Calculated properties

r2SCAN run on BaIrCuGa [R3m, no. 160] finished: Fermi-level density of states g(E_F) in the presence of SOC = 0.56 per eV per atom
r2SCAN run on MgIrAuIn [P4mm, no. 99] finished: Fermi-level density of states g(E_F) in the presence of SOC = 0.28 per eV per atom
r2SCAN run on Ca2NiSn6 [Amm2, no. 38] finished: Fermi-level density of states g(E_F) in the presence of SOC = 0.41 per eV per atom
r2SCAN+rVV10 run on InTiTe2 [R3m] finished: Fermi-level density of states g(E_F) in the presence of SOC = 0.22 per eV per atom
r2SCAN run on Zr5Pb3Si [P63/mcm] finished: Fermi-level density of states g(E_F) in the presence of SOC = 0.59 per eV per atom
r2SCAN run on Ba2Pt6AlSi [R-3m, no. 166] finished: Fermi-level density of states g(E_F) in the presence of SOC = 0.57 per eV per atom
r2SCAN run on BaSr2Re2O9 [R-3m, no. 166] finished: Fermi-level density of states g(E_F) in the presence of SOC = 0.31 per eV per atom
r2SCAN+rVV10 run on Y6PTe3S2 [C2/m, no. 12] finished: Fermi-level density of states g(E_F) in the presence of SOC = 0.30 per eV per atom